r²SCAN predicts that A-type Y2O3 [P-3m1] has a self-trapped electron level depth of 1.36 eV, a self-trapping energy of the electron polaron of 0.30 eV and a small electron polaron binding energy on a metal or metalloid site of 0.30 eV.
r²SCAN predicts that LiYSiO4 [P21/c] has a clamped-ion dielectric permittivity ε(∞) of 2.99, an ε_0 − ε_∞ of 5.54, a refractive index of 1.73, a birefringence magnitude of 0.060, a R (below E_g) of 0.072 and an electronic polarizability volume of 7.90 Å³ per formula unit.